compound; space group; functional; remark; result
inverse spinel magnesium gallate; Imma; GGA-PBE; -; unit-cell volume (28 atoms) 298.8 Å³
triclinic Mg3Y2CuAu; P1; SevenNet-l3i5 (machine-learned potential); -; "unit-cell volume 495.5 Å³; number of formula units Z 3"
rhombohedral TiSiC2; R3m; rev-vdW-DF2; -; unit-cell volume (hexagonal axes, Z = 3) 141.4 Å³
orthorhombic PtNiGeSi; Pmc21; PET-OMat-S (machine-learned potential); -; "unit-cell volume (Z = 2) 116.2 Å³; volume per atom 14.53 Å³"
Ni2Zn; C2/m; r2SCAN meta-GGA; -; unit-cell volume (Z = 4) 134.3 Å³
trigonal BaCaAu2Sb2; P-3m1; r2SCAN meta-GGA; -; "unit-cell volume (6 atoms) 169.0 Å³; volume per atom 28.17 Å³"
K2SiGeH6; Pm; GGA-PBEsol; -; unit-cell volume (10 atoms) 156.2 Å³
orthorhombic NbMo; Cmmm; RPBE; -; unit-cell volume (4 atoms) 68.21 Å³
KAuF4; I4/mcm; SevenNet-0 (machine-learned potential); -; "unit-cell volume 446.4 Å³; number of atoms in the cell 24"
IrCo2; P3m1; MACE-MPA-0 (machine-learned potential); -; unit-cell volume (Z = 2) 74.38 Å³
orthorhombic Cu2In3Sn; Fmm2; r2SCAN meta-GGA; -; "unit-cell volume 473.0 Å³; number of atoms in the cell 24"
MnWO4; P2/c; r2SCAN meta-GGA; not the ground state; "unit-cell volume (12 atoms) 137.2 Å³; volume per atom 11.44 Å³"